Simulation summary

Q: What does AM05 give for hcp Ga?
A: The volume of the unit cell is 35.82 Å³, the number of atoms in the cell is 2 and the volume per atom is 17.91 Å³.